We ran DFT-r2SCAN on Ta2Ru5Co in P4/mmm (+1.5% (100) biaxial strain) and found that its cell parameter along the c axis is 7.755 angstrom, its crystal density is 13.44 g/cm3, its mean nearest-neighbor separation is 2.683 angstrom, its shortest Ru–neighbor distance in the first coordination shell is 2.669 angstrom, its maximum first-shell Ru–neighbour separation r_max is 2.790 angstrom and its strain perpendicular to the (100) plane is -1.767 %.
When SrPuH2Cl8 in C2/m is calculated with r2SCAN+rVV10, the magnitude of the Pu spin magnetic moment with spin-orbit coupling is 3.66 μB and the total spin mag. moment incl. SO coupling is 3.85 μB per formula unit.
When BaMgPd in P4/nmm is calculated with DFT-r2SCAN, the ħω_p (intraband, unscreened) is 3.23 eV, the smallest principal Drude plasma energy ħω_p is 2.34 eV, the lowest plasmon energy is 7.23 eV, the −ε′/ε″ (633 nm) is 0.51, the total solar absorptance of an opaque surface is 39 % and the light transmittance τ_v of a 10 nm layer is 37 %.
When HfNbSi2CGe3 in Cm is calculated with DFT-PBEsol, the E_form is 0.05 eV per atom.
We ran r2SCAN+rVV10 on CoFeS2 in Aem2 (at 600 kelvin) and found that its median mean free path Λ of thermal energy carriers is 21 nm, its median speed of heat-carrying phonons is 2.3 km/s and its median phonon scattering time for heat-carrying modes is 8.6 ps.
We ran DFT-r2SCAN on Sr2Mg7 in R-3m and found that its crystal density is 2.19 g/cm3, its decomposition energy (negative if stable) is 14 meV/atom, its E_coh per atom is 1.80 eV per atom and its Fermi-level density of states is 0.55 per eV per atom.
We ran PBEsol with spin–orbit coupling on Hf2Nb2Zn in I4/mmm and found that its superconducting critical temperature T_c at μ* = 0.10 is 7.5 K and its superconducting critical temperature T_c at μ* = 0.16 is 4.4 K.
We ran DFT-r2SCAN on CrNiRh2 in Pmmm and found that its Ni quadrupolar coupling magnitude is 11.6 MHz, its highest Ni NQR frequency is 5.88 MHz, its rhodium electric field gradient (V_zz) is 1.18 ×10²¹ V/m² and its Rh-site field-gradient asymmetry parameter is 0.29.
We ran DFT-r2SCAN on HfRh6Ge4 in P-6m2 and found that its L* (CIELAB colour) is 77, its a* coordinate in CIELAB color space is 0.00, its color parameter b* is 3 and its CIELAB chroma C* is 3.
When Ni8SiB2 in C2/m is calculated with DFT-r2SCAN, the calculated energy band gap is 0.00 eV.
We ran DFT-PBEsol on LiFeHf2O6 in R3 and found that its lowest zone-center optical phonon frequency (negative if imaginary) is 118.1 cm^-1.
We ran MN15-L on ZnAlPSe in R3m and found that its average electron effective mass is 0.35 m0.